CsAgPdO2 (space group C2/m); DFT-PBEsol; mass density 7.384 g/cm^3; mean distance to the closest neighbouring atom 2.241 Å; unit-cell parameter a 9.102 Å; lattice parameter b 6.171 Å; cell length c 6.099 Å; lattice parameter β (conventional cell) 95.32 deg